First-principles data

| compound | symmetry | method | remark | result |
|---|---|---|---|---|
| Ce2NiO2Se2 | No. 115 | r2SCAN | - | interband ε2 at 0.5 eV 29; interband ε2 at 0.75 eV 12; interband ε2 at 1 eV 9.9; interband ε2 at 1.25 eV 9.3; interband ε2 at 1.5 eV 10; interband ε2 at 2 eV 5.5 |
| Hf2ZrSnS8 | No. 6 | rev-vdW-DF2 | - | formation energy -1.39 eV/atom |
| Hg4TeSe2S | No. 121 | r²SCAN+rVV10 | has imaginary modes; may be too low, without LO-TO splitting | frequency of the highest phonon mode 252 cm^-1 |
| Sc3Au2Zn7 | No. 166 | r2SCAN | - | unscreened intraband plasma energy 4.41 eV; smallest principal value of unscreened ħω_p 4.16 eV; lowest plasmon energy 12.22 eV; localised surface plasmon Q factor (−ε1/ε2) for 633 nm light 0.59; solar absorptance αs (opaque) 35 %; daylight transmission at 10 nm thickness 41 % |